First-principles data

SrGeO3 [P212121]; DFT-r2SCAN; m*h,a 2.9 m0; m*h,b 5.1 m0; hole effective mass along c 9.3 m0
Ru3Ta2Ti [P4/mmm]; RPA@r2SCAN; E_f -0.47 eV atom⁻¹
ordered Cd0.5Zn0.5GeP2 [I-4]; a search for surface states (r2SCAN) (remark: may differ on a face or cut of like energy); theoretical extension of empty surface states into the gap from the conduction band edge 0.48 eV; theoretical extension of filled surface states into the gap from the valence band edge 0.00 eV; theoretical energy range of the band gap covered by surface states 0.48 eV
Ta2Cr3Si [P63/mmc]; DFT-r2SCAN; tantalum 5d density of states at the Fermi energy per eV per tantalum atom 0.29; chromium 3d density of states at the Fermi energy per eV per chromium atom 0.33; silicon 3p density of states at the Fermi energy per eV per silicon atom 0.092
MnSrTl2Cl6 [R-3]; r2SCAN+U+rVV10 shifted to the HSE06 gap; refractive index extrapolated to infinite wavelength 1.86; high-frequency dielectric constant 3.46; 589 nm refractive index 1.90; Δn (long-wavelength limit) 0.023; birefringence at 589 nm 0.024; Abbe number 30
TiU3Sb5 [P6_3/mcm]; r2SCAN+rVV10; theoretical bandgap 0.00 eV
Al4NiPtRu2 [P4mm]; DFT-PBEsol; V/N 13.1 Å³/atom
NbSn2Se6 [C2/m], at 1.5 GPa; optB88-vdW; average DOS within approximately ±0.2 eV of the Fermi level 0.257 states/eV per atom
Ru2Ca3Ge4 [C2/m]; DFT-r2SCAN; stiffness coefficient c11 96.4 GPa; stiffness coefficient c12 55.4 GPa; stiffness coefficient c13 41.0 GPa; stiffness coefficient c22 131 GPa; stiffness coefficient c23 46.1 GPa; stiffness coefficient c33 156 GPa
PbSnTi6 [Amm2]; DFT-r2SCAN; V/N 18.1 Å³/atom
CoLi2P4O12 [C2/c]; r2SCAN+U; average Li Bader charge 0.93 e; average Co Bader charge 1.50 e; average P Bader charge 3.89 e; average O Bader charge -1.58 e
alpha-Zn2V2O7 [C2/c], O vacancy, site 8f at 0.22 0.42 0.11; r2SCAN with HSE06 band edges (remark: further charges may be stable); no. of unpaired electrons for defect charge +2 0.00; no. of unpaired electrons for defect charge +1 1
TaZrLu2N4 [P2/m]; DFT-PBEsol; V/N 11.9 Å³/atom
Pd6Y2B [R-3m]; PET-OMat-S (machine-learned potential) (remark: doubtful); V/N 16.5 Å³/atom
NaGeNbO5 [P2_1/c], at 600 K; DFT-r2SCAN; κL ∥ a (within one 100 nm grain) 1.4 W m⁻¹ K⁻¹; κL along b in a single 100 nm grain 1.4 W m⁻¹ K⁻¹; c-axis lattice thermal conductivity of a single 100 nm grain 1.4 W m⁻¹ K⁻¹
BeCaO2 [I-42d]; DFT-PBEsol; theoretical bandgap 4.85 eV
orthorhombic Si2N2O(110)/monoclinic Bi2O3(010) stack; r2SCAN+rVV10 with HSE06 band edges; valence band discontinuity ΔEv (positive if higher in Si2N2O) -1.00 eV
AlZn2CuSe4 [I-42m]; the study of doping limits (r2SCAN, against HSE06's band edges); n-type doping limit below the conduction band minimum 0.88 eV; p-type dopability limit above the valence band edge 0.30 eV; doping limit (lesser of n-type and p-type) 0.30 eV
CsN2O6 [C2/c]; DFT-r2SCAN; N–O nearest-neighbor distance 1.24 angstrom; Cs–O nearest-neighbor distance 3.22 angstrom
ordered Rb0.4Li0.6Cl [Immm]; DFT-r2SCAN; E_f -2.10 eV atom⁻¹
Mg5Pd2Ag [Pbam]; DFT-r2SCAN; L* 89; a* coordinate in CIELAB color space -4; CIE 1976 b* coordinate 9; chroma (C*ab) 9
AlAuBa [Pnma]; WC (remark: doubtful: it includes the strain energy of another functional's geometry); E_f -0.55 eV atom⁻¹
amorphous Si69Zr15Y9B7 oxide; r2SCAN with HSE06's shift (remark: a learned potential made the glass); theoretical optical band gap Eg from the Tauc plot 6.075 eV; n (λ = 633 nm) 1.628
Sc3ZnO [P63/m]; DFT-r2SCAN; Sc atomic magnetic moment μ(Sc) 0.16 Bohr magnetons; Zn atomic magnetic moment μ(Zn) -0.03 Bohr magnetons